Computed values

| Formula | Space group | Functional | Result |
|---|---|---|---|
| ZnAl | P4/nmm | PBEsol | volume of the conventional unit cell (4 atoms) 60.71 Å³ |
| KScTe₂ | P-3m1 | r²SCAN | volume of the conventional unit cell (4 atoms) 131.8 Å³ |
| Cu₂ZnGeSe₃Te | Cm | r²SCAN | volume of the conventional unit cell 369.1 Å³; number of formula units Z 2 |
| Ga₆N₅P | Cm | PBEsol | volume of the conventional unit cell 302.7 Å³; number of atoms in the cell 24 |
| CaPd₂Zn | R-3m | r²SCAN | volume of the conventional unit cell (hexagonal axes, Z = 3) 234.7 Å³ |
| In3Al4P7 | R3m | PBEsol | volume of the conventional unit cell (hexagonal axes) 943.4 Å³; number of atoms in the cell 42 |
| Al4Ti3O12 | R-3 | SevenNet-l3i5 (machine-learned potential) | volume of the conventional unit cell (hexagonal axes, Z = 3) 546.5 Å³; volume per atom 9.588 Å³ |
| FeSnAs | P2₁3 | r2SCAN+rVV10 | volume of the conventional unit cell (12 atoms) 240.1 Å³ |
| Cu₃Be₈Si | P3m1 | r²SCAN | volume of the conventional unit cell 108.0 Å³; number of formula units Z 1; volume per atom 9.000 Å³ |
| SrAgAuAl₃ | P6₃/mmc | PET-OMAD-S (machine-learned potential) | volume of the conventional unit cell 234.6 Å³; number of atoms in the cell 12 |
| BaCuGaSn₂ | I4mm | PBEsol | volume of the conventional unit cell (10 atoms) 239.4 Å³; volume per atom 23.94 Å³ |
| Mg₃V₂O₈ | Cmce | r2SCAN+rVV10 | volume of the conventional unit cell 566.3 Å³; number of formula units Z 4 |
| Cr₂Mn₃Ga | P4/mmm | r²SCAN | volume of the conventional unit cell (Z = 1) 86.16 Å³; volume per atom 14.36 Å³ |
| Mg₂CrO₄ | Fd-3m | r2SCAN+U | volume of the conventional unit cell 569.5 Å³; number of atoms in the cell 56 |
| SrCd₂P₂ | P-3m1 | PBE | volume of the conventional unit cell 121.6 Å³; number of formula units Z 1; volume per atom 24.32 Å³ |
| TiHf8 | P6/mmm | r2SCAN+rVV10 | volume of the conventional unit cell 191.0 Å³; number of formula units Z 1; volume per atom 21.23 Å³ |
| LiCdInO₃ | C2/c | r²SCAN | volume of the conventional unit cell (24 atoms) 279.4 Å³; volume per atom 11.64 Å³ |
| Ag2HgSnS3Se | Pm | MS0 | volume of the conventional unit cell 419.8 Å³; number of formula units Z 2 |
| Ag₂ZnSiTe₄ | I-4 | r2SCAN+rVV10 | volume of the conventional unit cell (16 atoms) 469.4 Å³; volume per atom 29.34 Å³ |
| PtNiAl₂ | Fm-3m | EAM (force field) | volume of the conventional unit cell (16 atoms) 220.2 Å³ |
| FrNa₂LiCu₂P₂ | C2/m | r²SCAN | volume of the conventional unit cell (16 atoms) 390.4 Å³ |
| CdZn₂SeTe₂ | P2 | HISS | volume of the conventional unit cell (Z = 1) 153.5 Å³ |
| D022-TiGa3 | I4/mmm | MACE-MPA-0 (machine-learned potential) | volume of the conventional unit cell 124.8 Å³; number of atoms in the cell 8 |
| PbZrO₃ | P2₁/m | AM05 | volume of the conventional unit cell 138.9 Å³; number of atoms in the cell 10 |